Simulation summary

We ran r2SCAN on a Nb$_{2}$Rh$_{2}$GaSb(101) slab (No. 122) (outermost layer Rh, subsurface NbSb, Rh and NbGa and, on the other side, outermost layer NbSb, subsurface Rh and NbGa) and found that its surface energy averaged over both terminations is 2.10 J m⁻² and its mean surface stress (f$_{xx}$ + f$_{yy}$)/2 (tension positive) is 3.0 N/m.

When Ag$_{6}$GaAl$_{5}$ (No. 12) is calculated with r2SCAN, the real part of the dielectric function at 633 nm is -17 and the imaginary dielectric function ε$_{2}$(633 nm) is 19.

We ran r2SCAN+rVV10 on PuHCl3 (P-1) and found that its closest H–H contact distance is 0.75 Å, its minimum Pu–H interatomic distance is 2.59 Å, its minimum H–Cl interatomic distance is 2.60 Å and its minimum Pu–Cl interatomic distance is 2.72 Å.

We ran r2SCAN+U+rVV10 on AgMnBrCl$_{6}$ (No. 5) and found that its EFG V$_{zz}$ (Ag) is -5.88 ×10²¹ V/m², its η of the EFG at Ag is 0.12, its EFG V$_{zz}$ (Mn) is 4.59 ×10²¹ V/m², its η of the EFG at Mn is 0.02, its absolute value of the nuclear quadrupole coupling constant of manganese is 36.6 MHz and its position of the highest-frequency peak in the manganese NQR spectrum is 11.0 MHz.

We ran r2SCAN+rVV10 with HSE06 band edges on In-site Sn ($\mathrm{Sn_{In}}$) in MgInAlTe$_{4}$ (No. 82) (in the growth that favours it most) and found that its defect formation enthalpy with the Fermi energy at midgap is 0.62 eV.

We ran r2SCAN on CaSn(PO$_{4}$)$_{2}$ (No. 147) and found that its electron density-of-states effective mass is 0.61 m0, its N$_{c}$ at 300 K is 1.2e+19 cm⁻³, its energy of the next conduction band above the lowest one is 2.45 eV, its effective mass of a hole (m*$_{h}$) is 3.8 m0, its m*$_{DOS}$,h is 11 m0 and its VB effective density of states at 300 K is 8.7e+20 cm⁻³.

We ran r2SCAN+SOC on FeNiPt$_{2}$ (No. 47) and found that its orbital moment μ$_{L}$ of Ni for b-axis magnetisation is 0.054 μB.

When Ca3Mg4Rh4 (Immm) is calculated with r2SCAN, the real part of the dielectric function at 633 nm is -3.9 and the imaginary dielectric function ε$_{2}$(633 nm) is 16.

We ran rVV10 on RuSeF (No. 156) and found that its formation energy per atom is -0.8 eV atom⁻¹.

We ran r2SCAN on Ni-site Ru ($\mathrm{Ru_{Ni}}$) (site 4 of 5) in NbNi$_{14}$Zn (No. 123) (1 in 28) and found that its mean density of states in a window of roughly ±0.4 eV centred on E$_{F}$ is 0.982 states/eV per atom, its spin polarisation of the electronic states near the Fermi level is -65.96 %, its total magnetization of the cell is 15.42 μB and its highest spin moment of any atom is 0.983 μB.

When GeS2 (P42/nmc) is calculated with r2SCAN+rVV10, the modulus of rigidity is 19 GPa and the Young's modulus is 49 GPa. In experiments on GeS2 (amorphous), the shear modulus is 8.9 GPa and the Young's modulus is 20 GPa.

When Ta$_{2}$CoAl$_{3}$ (No. 166) is calculated with BEEF-vdW, the calculated E$_{g}$ is 0.0 eV.